Q: What does r²SCAN+U give for MoO(PO4) (space group Cc)?
A: The net moment per formula unit is 0.00 μB.

Q: What does DFT-r2SCAN give for MnWN2 (space group R3m)?
A: The net moment per formula unit is 0.00 μB.

Q: What does DFT-PBEsol give for Ti2CoAg (space group I4/mmm) (remark: another spin order may be lower)?
A: The net moment per formula unit is 0.52 μB.

Q: What does r²SCAN+rVV10 give for Ba2NiP (space group Imm2)?
A: The net moment per formula unit is 1.0 μB.

Q: What does DFT-r2SCAN give for TiNb4V (space group P-1)?
A: The net moment per formula unit is 0.00 μB.

Q: What does r²SCAN+U+rVV10 give for α-cobalt(II) iodide?
A: The net moment per formula unit is 0.00 μB.

Q: What does DFT-HSE06 give for FeCoSi (space group Pnma)?
A: The net moment per formula unit is 3.77 μB.

Q: What does DFT-r2SCAN give for Ta6Zn7 (space group R-3m)?
A: The net moment per formula unit is 0.00 μB.

Task: estimate the DFT-r2SCAN result for Ta4WGe3 (space group I4/mcm).
Answer: net moment per formula unit 0.00 μB

Task: estimate the r²SCAN+rVV10 result for NaTaO2 (space group P-6m2).
Answer: net moment per formula unit 0.00 μB

Q: What does DFT-HSE06 give for Tb2GaAlO6 (space group P21/c) (remark: 4f moments left out)?
A: The net moment per formula unit is 0.00 μB.

Q: What does DFT-r2SCAN give for BaCo3O4 (space group Cmmm) (remark: another spin order may be lower)?
A: The net moment per formula unit is 4.54 μB.

Q: What does r²SCAN+rVV10 give for Sr2MnBr6 (space group R-3) (remark: another spin order may be lower)?
A: The net moment per formula unit is 5.00 μB.

Task: estimate the DFT-r2SCAN result for LiLa2N6 (space group C2/m).
Answer: net moment per formula unit 0.00 μB

Task: estimate the DFT-r2SCAN result for SrB8O7N4 (space group C2).
Answer: net moment per formula unit 0.00 μB

Q: What does DFT-PBEsol give for CrCdGaF6 (space group P312) (remark: another spin order may be lower)?
A: The net moment per formula unit is 3.00 μB.

Q: What does DFT-PBE give for TiNbO4 (space group P-4m2) (remark: another spin order may be lower)?
A: The net moment per formula unit is 0.87 μB.

Q: What does r²SCAN+rVV10 give for Y2HfS5 (space group Pnma)?
A: The net moment per formula unit is 0.00 μB.

Task: estimate the DFT-r2SCAN result for Ti6Bi2N (space group P-3m1) (remark: the magnetic order is undecided).
Answer: net moment per formula unit 0.00 μB

Q: What does DFT-r2SCAN give for Rb5Co2S6 (space group C2/m)?
A: The net moment per formula unit is 0.00 μB.

Q: What does MGGAC give for ErCoZn (space group Imma) (remark: another spin order may be lower)?
A: The net moment per formula unit is 4.12 μB.

Task: estimate the DFT-r2SCAN result for Ba4TiSn3Si12O36 (space group P312).
Answer: net moment per formula unit 0.00 μB

Task: estimate the r²SCAN+rVV10 result for Ca5Cu2N4 (space group P4/ncc).
Answer: net moment per formula unit 0.00 μB

Q: What does r²SCAN+rVV10 give for BC18OF15 (space group P-1)?
A: The net moment per formula unit is 0.00 μB.

Q: What does DFT-r2SCAN give for Mg2O(SO4) (space group C2/m)?
A: The net moment per formula unit is 0.00 μB.

Task: estimate the DFT-PBEsol result for NiFe (space group R-3m).
Answer: net moment per formula unit 3.07 μB

Q: What does r²SCAN+rVV10 give for Mg4MnSe4Te (space group I-4) (remark: another spin order may be lower)?
A: The net moment per formula unit is 5.0 μB.

Task: estimate the DFT (LDA) result for CsMnNiCl6 (space group P312) (remark: another spin order may be lower).
Answer: net moment per formula unit 6.00 μB

Task: estimate the DFT-r2SCAN result for CsMg3PTe2 (space group P42/mmc).
Answer: net moment per formula unit 0.00 μB

Task: estimate the DFT-r2SCAN result for GdRhC6 (space group R-3m).
Answer: net moment per formula unit 0.00 μB

Q: What does DFT-PBEsol give for Fe3Co3Ni2Pd (space group P31m) (remark: another spin order may be lower)?
A: The net moment per formula unit is 14.20 μB.

Q: What does DFT-PBE give for NiSO4 (space group Cmcm) (remark: other calculations of this phase find no net moment)?
A: The net moment per formula unit is 2.00 μB.